Simulation summary

Compound; Space group; Case; Theory; Result
BaPt3Ga4; P4/mmm; -; DFT-PBEsol; "wavenumber of the lowest-lying optical phonon at the Brillouin zone centre (negative if imaginary) 52.36 cm⁻¹; ρph(300 K) in the ab plane 19.99 micro-ohm cm; 300 K lattice-scattering resistivity along c 48.93 micro-ohm cm; λ 0.591; electronic mean free path ℓ at room temperature 5.282 nm"
Cd5S4Se; Cm; -; DFT-r2SCAN; wavenumber of the lowest-lying optical phonon at the Brillouin zone centre (negative if imaginary) 40.74 cm⁻¹
SrCa5P3At3; Cm; -; DFT-r2SCAN; "wavenumber of the lowest-lying optical phonon at the Brillouin zone centre (negative if imaginary) 47.80 cm⁻¹; orientationally averaged electronic relative permittivity εr,∞ 5.675; static refractive index n(0) averaged over directions 2.382"
K4GaBr5; I4; -; PET-MAD-S 1.6 (machine-learned potential); wavenumber of the lowest-lying optical phonon at the Brillouin zone centre (negative if imaginary) 33.27 cm⁻¹
Pd4Si; P4/nbm; -; DFT-PBEsol; wavenumber of the lowest-lying optical phonon at the Brillouin zone centre (negative if imaginary) 82.86 cm⁻¹
Hf2CP; P6_3/mmc; -; DFT-PBEsol; "wavenumber of the lowest-lying optical phonon at the Brillouin zone centre (negative if imaginary) 85.98 cm⁻¹; ρph(300 K) in the ab plane 20.27 micro-ohm cm; 300 K lattice-scattering resistivity along c 65.14 micro-ohm cm; λ 0.472; electronic mean free path ℓ at room temperature 5.220 nm"
CaLa2TiO6; C2/m; -; DFT-PBEsol; wavenumber of the lowest-lying optical phonon at the Brillouin zone centre (negative if imaginary) 33.07 cm⁻¹
chalcopyrite CdGeP2; I-42d; +0.5% biaxial strain in the (001) plane; DFT-PBEsol; wavenumber of the lowest-lying optical phonon at the Brillouin zone centre (negative if imaginary) 60.39 cm⁻¹